Simulation summary

Mg5Au4Al4 (space group I4/m) by r2SCAN => unit cell volume 477.1 Å³, number of atoms in the cell 26, volume per atom 18.35 Å³
MgBeS2 (space group I-42d) by r2SCANh => cell volume 289.1 Å³, number of formula units Z 4
Zr6In3CAs2 (space group Cm) by MACE-MPA-0 (machine-learned potential) => volume of the unit cell 506.6 Å³, number of formula units Z 2
NbRu2Al (space group P4/mmm) by PBE => volume of the conventional unit cell 59.27 Å³, number of atoms in the cell 4
beta-pyrochlore CsOs2O6 by r2SCAN => volume of the unit cell 1046 Å³, number of atoms in the cell 72
Mg2ZrSiO6 (space group R3) by MACE-MPA-0 (machine-learned potential) => unit cell volume (hexagonal axes, 30 atoms) 309.6 Å³
CuHg2AlS4 (space group I-42m) by PBEsol+D3(BJ) => cell volume V 338.0 Å³, number of atoms in the cell 16, volume per atom 21.12 Å³
Co2Ni9Ir (space group P4/mmm) by r2SCAN => unit-cell volume 131.8 Å³, number of formula units Z 1, volume per atom 10.98 Å³
Mg2Pd2TeSeO12 (space group C2) by PBEsol => unit cell volume 392.7 Å³, number of formula units Z 2
gamma-CuBr (space group F-43m) by GFN1-xTB (tight binding) => unit cell volume 196.0 Å³, number of formula units Z 4
HfNbGaC (space group P-3m1) by MS-PBEl => unit cell volume (8 atoms) 121.9 Å³
ScHfP2 (space group I4_1/amd) by r2SCAN+SOC => cell volume V (16 atoms) 290.7 Å³
HfTi2Nb2C4As (space group R-3m) by r2SCAN => unit cell volume (hexagonal axes) 369.0 Å³, number of atoms in the cell 30
YTiNb2Ge2 (space group P4mm) by PET-MAD-S 1.6 (machine-learned potential) => unit cell volume 116.2 Å³, number of formula units Z 1
Sc16SeS (space group P-62m) by PBEsol => unit cell volume 397.0 Å³, number of atoms in the cell 18, volume per atom 22.06 Å³
B1 CaO by HSE06 => unit cell volume (Z = 4) 110.5 Å³
sphalerite-type CdSe by PBEsol => unit cell volume 225.9 Å³, number of formula units Z 4, volume per atom 28.23 Å³
Cs3LuCl6 (space group Fm-3m) by r2SCAN0 => cell volume V 1572 Å³, number of atoms in the cell 40, volume per atom 39.31 Å³
BI3 (space group P6_3/m) by rVV10 => conventional cell volume (8 atoms) 297.8 Å³
BaCa3Zn2 (space group P4mm) by PBEsol => volume of the conventional unit cell 187.9 Å³, number of formula units Z 1
Ba2PtGa7 (space group P-4m2) by r2SCAN => volume of the unit cell (10 atoms) 220.1 Å³, volume per atom 22.01 Å³
CaTh2N3F (space group R-3m) by r2SCAN+rVV10 => unit cell volume (hexagonal axes) 676.6 Å³, number of formula units Z 6
BiF3 (space group R-3c) by r2SCAN => volume of the conventional unit cell (hexagonal axes) 553.9 Å³, number of atoms in the cell 24, volume per atom 23.08 Å³
CaLaIrIn (space group Amm2) by r2SCAN+SOC => conventional cell volume 215.7 Å³, number of atoms in the cell 8
CNBr (space group Pmmn) by r2SCAN+rVV10 => conventional cell volume 127.4 Å³, number of formula units Z 2
ZrW2N3 (space group P-3m1) by rev-vdW-DF2 => cell volume (6 atoms) 64.25 Å³
HfSe2 (space group I-42d) by PBEsol (remark: doubtful: it relaxed to a cell whose proportions differ from the given one's by over 8%) => volume of the unit cell (Z = 4) 371.8 Å³
YScCu2Ge2 (space group P-3m1) by r2SCAN => unit cell volume 106.3 Å³, number of formula units Z 1
Rb3Ba2W2O8(AsO4) (space group P2_1/m) by r2SCAN0 => cell volume (Z = 2) 820.8 Å³, volume per atom 20.52 Å³
Li2VO3 (space group C2/m) by r2SCAN+U => unit cell volume (24 atoms) 204.7 Å³, volume per atom 8.530 Å³
AgPb3Br6Cl2 (space group C2/m) by r2SCAN+rVV10 => cell volume V 783.8 Å³, number of atoms in the cell 24, volume per atom 32.66 Å³
LaN (space group I4mm) by r2SCAN => unit-cell volume (4 atoms) 75.20 Å³, volume per atom 18.80 Å³